Simulation summary

Formula  Symmetry  Theory  E_ads of OOH (r2SCAN) [eV]
CuGe2As3  Cc  r²SCAN  2.96